Crystal  Symmetry  Theory  Diffusion Monte Carlo cohesive energy [eV per atom]
(ClOF3)2(Cl2)  P-1  diffusion Monte Carlo on cohesion (with LDA's fixed nodes)  1.55